Computed values

Formula, Space group, Functional, Frequency of the strongest IR mode [cm-1], Intensity of the strongest IR band [km/mol], Total integrated IR intensity [km/mol], Largest ω_LO among the polar modes [cm-1]
CaSc2MoO6, P1, r2SCAN+U and HSE06, 439, 1866, 10739, 736